[r²SCAN] Sc4GaAlO in Cmcm: magnitude of the Al quadrupole coupling constant = 1.68 MHz, highest Al NQR frequency = 0.503 MHz, oxygen electric field gradient (V_zz) = 3.51 ×10²¹ V/m², asymmetry parameter of the electric field gradient at O = 0.01, magnitude of the O quadrupole coupling constant = 2.17 MHz, highest O NQR frequency = 0.652 MHz
[r2SCAN+rVV10] trigonal TiSTe in P-3m1, (0001) biaxial strain, ε = -4.5%: volume per atom = 21.4 Å³ per atom
[r²SCAN] trigonal HfTi₂C₃ in P-3m1: shear modulus = 188 GPa, elastic modulus (E) = 453 GPa
[r²SCAN] Ca6Pt2Au in Immm: Ca 3d projected DOS at the Fermi level (states/eV per Ca atom) = 0.23, Pt 5d projected DOS at the Fermi level (states/eV per Pt atom) = 0.052, Au 5d projected DOS at the Fermi level (states/eV per Au atom) = 0.021
[r²SCAN] orthorhombic Zr₂NbAl in Cmcm: CIE L* = 78, redness (a*) = 0.00, color parameter b* = -1, CIELAB chroma C* = 1
[r2SCAN+rVV10 with HSE06 band edges] I4/mcm SrS2(112) on Ia-3d Y3Al5O12(110): ΔE_v (SrS₂ relative to Y₃Al₅O₁₂) = 3.27 eV, ΔE_c (SrS₂ relative to Y₃Al₅O₁₂) = -0.597 eV
[r2SCAN+rVV10] monoclinic Ba₆Ge₂ON in P2₁/c: Ba 5d projected DOS at the Fermi level (states/eV per Ba atom) = 0.32, Ge 4s projected DOS at the Fermi level (states/eV per Ge atom) = 0.010, Ge 4p projected DOS at the Fermi level (states/eV per Ge atom) = 2.38, O 2p projected DOS at the Fermi level (states/eV per O atom) = 0.023, N 2p projected DOS at the Fermi level (states/eV per N atom) = 0.16
[r2SCAN+U] trigonal CoGeRuO₆ in P-31c (remark: may be too low, without LO-TO splitting): phonon cutoff frequency = 674 1/cm
[r²SCAN] rhombohedral Zr₃Ni₈Zn in R3m: reflectance at 450 nm = 57 %, reflectance at 550 nm = 59 %, reflectance at 633 nm = 62 %, reflectance at 650 nm = 63 %
[r²SCAN] tetragonal La₃YPd₁₂ in P4/mmm: Pd 4d electron count per atom (filled states) = 9.3, E_F-referenced center of mass of the occupied Pd 4d partial DOS = -2.67 eV
[r2SCAN+rVV10 with HSE06 band edges] film of cubic BAs(110) on orthorhombic Te₂SO₇(010): ΔE_v (BAs relative to Te₂SO₇) = 3.15 eV, ΔE_c (BAs relative to Te₂SO₇) = 0.0747 eV
[r2SCAN+U] wilhelmkleinite (ZnFe₂(AsO₄)₂(OH)₂), (010) slab, terminated by O over FeAsO₃H, from the bulk band edges: surface ionization potential = 8.37 eV
[HSE06] monoclinic SrCaCu₂H₆ in C2/c: calculated energy gap = 2.01 eV
[r2SCAN-L] TiMo3 in P21/m: density of states within about 0.2 eV of the Fermi energy = 0.654 states/eV per atom
[r²SCAN] tetragonal DyPt₃B in P4mm: volume-specific absorption cross-section σ_abs/V of a small sphere in H₂O (400–700 nm) = 12 μm²/μm³, volume-specific absorption cross-section σ_abs/V of a small sphere in H₂O (700–1350 nm) = 3.0 μm²/μm³
[HSE06] monoclinic C₁₀H₂₀I₂N₂O₂Si₂ in P2₁/c: calculated direct gap E_g^dir = 4.40 eV, calculated electronic band gap E_g with SOC included = 4.13 eV, calculated lowest direct bandgap including spin-orbit interaction = 4.13 eV
[r²SCAN] tetragonal YNi₄Ge₂ in P4₂/mnm: volume per atom = 13.9 Å³ per atom
[HSE06] orthorhombic La₂Ru₃ in Fdd2: calculated energy gap = 0.00 eV
[r²SCAN] tetragonal Ca₂MnPt₃Ge₄ in P-4m2: calcium electric field gradient (V_zz) = 0.99 ×10²¹ V/m², asymmetry parameter of the electric field gradient at Ca = 0.04, magnitude of the Ca quadrupole coupling constant = 0.979 MHz, highest Ca NQR frequency = 0.210 MHz, manganese electric field gradient (V_zz) = 1.55 ×10²¹ V/m², asymmetry parameter of the electric field gradient at Mn = 0.00
[HSE06] monoclinic chromium trioxide in P2₁/c: calculated energy gap = 3.14 eV; vs experiment: CrO3 (phase not stated): optical gap 2.0 eV (crystalline phase)
[r2SCAN+rVV10] monoclinic Rb₂UO₂S₂ in C2/m: shear modulus = 14.8 GPa, elastic modulus (E) = 38.5 GPa, Poisson's ratio σ = 0.30, D_calc = 4.90 g cm⁻³, B = 31.7 GPa, universal anisotropy = 1.2
[r2SCAN+rVV10] monoclinic RbNiNpS₃ in P2₁/m: calculated electronic band gap E_g with SOC included = 0.00 eV
[HSE06] Ca4Al6CrO16 in I-4: calculated energy gap = 4.26 eV
[GGA-PBEsol] α-vanadium(V) oxide in Pmmn, Mg(V), with 25% magnesium (remark: doubtful: the cells may differ in a second way, such as a distortion that only some of them made, so their differences needn't come from the stated change): total spin magnetic moment of the cell = 1 μ_B, max. atomic spin moment m_s = 0.350 μ_B